Computed values

With DFT-r2SCAN, we obtain for Ba3ZnB5O10(PO4) [#31] an electron mass (along c) of 0.59 m_e, an electron mass (along b) of 0.59 m_e and an electron mass (along a) of 0.61 m_e.
Calculations on Na4NdSm3Se8 [#166] with r2SCAN+rVV10 yield an electron mass (in the ab plane) of 0.47 m_e and an electron mass (along c) of 0.66 m_e.
With DFT-r2SCAN, we obtain for NaBiS2 [#166] an electron mass (in the ab plane) of 0.20 m_e and an electron mass (along c) of 3.4 m_e.
With r2SCAN+rVV10, we obtain for RbLaCdSe3 [#63] an electron mass (along a) of 0.24 m_e, an electron mass (along c) of 0.28 m_e and an electron mass (along b) of 0.40 m_e.